Sr2Pd3Si [R-3m]; DFT (r2SCAN); unit cell volume (hexagonal axes) 357.3 Å³; number of atoms in the cell 18
YRuZn2 [P2_1/m, #11]; DFT (r2SCAN); unit cell volume 140.8 Å³; number of atoms in the cell 8
Na2PbO2 [Cmcm]; HSEsol; unit cell volume (Z = 4) 322.8 Å³
Ti2SiGe [P2/m]; PET-OMAD-S (machine-learned potential); unit cell volume (4 atoms) 59.18 Å³
CoSnO3 [R-3, #148]; PET-OMat-S (machine-learned potential); unit cell volume (hexagonal axes, Z = 6) 353.9 Å³
Cr3RuAs4 [P2/m]; PET-OMat-S (machine-learned potential); unit cell volume 129.8 Å³; number of atoms in the cell 8
LuNbCS [R3m, #160]; DFT (PBE); unit cell volume (hexagonal axes, 12 atoms) 180.0 Å³
IrCo [R-3m, #166]; SevenNet-0 (machine-learned potential); unit cell volume (hexagonal axes, Z = 3) 76.19 Å³